PbY2Te4 [C2/m], (20-1) surface by r²SCAN+rVV10 -> surface energy 0.4 J/m2
YAu2Ga2 [P4/nmm], (100) facet, film 8.5 angstroms in thickness by DFT (PBEsol) (remark: doubtful: the cells may differ in a second way, such as a distortion that only some of them made, so their differences needn't come from the stated change) -> surface energy 1.2 J/m2
AgCuZnGeTe4 [I-4], (102) surface by r2SCAN meta-GGA -> surface energy 0.3 J/m2
lanthanum pyrosilicate [P21/m], (011) facet by r2SCAN meta-GGA -> surface energy 1.0 J/m2
BaCa2Sb2 [P-3m1], (0001) facet, outermost layer Ca, subsurface Sb by r²SCAN+rVV10 -> surface energy 0.6 J/m2
Nb6AlSb [Pm-3], (321) facet by r2SCAN meta-GGA -> surface energy 2.2 J/m2
CsIrS2 [P63/mmc], (11-20) surface, 5.6 Å film by PET-MAD-S 1.6 (machine-learned potential) -> surface energy 0.7 J/m2
Zr4Ni2N [Fd-3m], (210) facet, non-spin-polarized by DFT (PBEsol) -> surface energy 2.3 J/m2
Li3Ru2IrAl6 [P-3m1], (10-13) facet by r2SCAN meta-GGA -> surface energy 1.5 J/m2
Mg7Zn16GeS24 [Pm], (11-1) facet by r2SCAN meta-GGA -> surface energy 0.5 J/m2
Mg8ScPt6 [R-3], (11-20) facet, film 7.7 angstroms in thickness by PET-OMAD-S (machine-learned potential) -> surface energy 1.4 J/m2
NbSn2 [I4/mmm], (001) facet, film 4.6 angstroms in thickness by PET-OMat-S (machine-learned potential) -> surface energy 0.8 J/m2
Hf2AlGe3 [Amm2], (001) facet by r2SCAN meta-GGA -> surface energy 1.2 J/m2
antiperovskite Fe3GaC, (11-20) facet by r2SCAN meta-GGA -> surface energy 2.1 J/m2
TiVMo2 [Fm-3m], (111) facet by r2SCAN meta-GGA -> surface energy 2.8 J/m2
double perovskite NaBa2O6I, (110) facet, film 11.7 angstroms in thickness by HSE06 hybrid DFT -> surface energy 0.8 J/m2
SrMgBiH [P4/nmm], (101) facet by r2SCAN meta-GGA -> surface energy 0.6 J/m2
Cd3Zn2Se2Te3 [Imm2], (100) facet, film 8.7 angstroms in thickness by DFT (PBEsol) -> surface energy 0.3 J/m2
Cd2Ti3O8 [P63mc], (11-20) facet by r2SCAN meta-GGA -> surface energy 0.9 J/m2
KBaHgSb [F-43m], (110) facet, film 11.6 angstroms in thickness by PET-OMat-S (machine-learned potential) -> surface energy 0.3 J/m2
Hf2V2C3 [C2/m], (001) facet by r2SCAN meta-GGA -> surface energy 2.5 J/m2
AgCuAl3 [I4mm], (110) facet, film 5.9 angstroms in thickness by mBEEF (remark: doubtful: it includes the strain energy of another functional's geometry) -> surface energy 1.2 J/m2
MgPt3B2 [P6222], (10-10) facet by r2SCAN meta-GGA -> surface energy 1.3 J/m2
BeInAl2SiN5 [P21], (10-1) surface by r2SCAN meta-GGA -> surface energy 1.8 J/m2